trigonal LiMg2Ag3 (P-3m1) / PW91 (remark: doubtful: it includes the strain energy of another functional's geometry) / E_mix (ref. MgAg and LiAg, both Pm-3m): -3.423 meV atom⁻¹
triclinic CdTcI2Cl4 (P-1) / r²SCAN+rVV10 / mean atomic volume: 27.2 Å³ per atom